{"formula": "Ce₂ReN₃", "sg": "Immm", "xc": "DFT-HSE06", "calculated electronic band gap [eV]": 0.00}
{"formula": "CaV₂O₄", "sg": "P1", "xc": "r2SCAN+U", "DOS effective mass md* of the conduction band [m_e]": 7.9, "conduction-band effective DOS at 300 K [cm⁻³]": 5.6e+20, "E(next same-spin CB) − E(lowest CB) [eV]": 0.02, "absolute energy difference between the majority- and minority-spin conduction band edges [eV]": 0.40, "mh [m_e]": 9.4, "mdh* [m_e]": 3.9}
{"formula": "CaYMg₁₄", "sg": "P-6m2", "xc": "DFT-r2SCAN", "mean atoms-in-molecules (AIM) basin volume for Ca [Å^3]": 16.4, "mean atoms-in-molecules (AIM) basin volume for Y [Å^3]": 24.0, "mean atoms-in-molecules (AIM) basin volume for Mg [Å^3]": 23.5}
{"formula": "TaVFe₄Ga₂", "sg": "I4/mmm", "xc": "DFT-r2SCAN", "remark": "without LO-TO splitting", "highest phonon wavenumber at q = 0 (without LO–TO splitting) [cm⁻¹]": 316}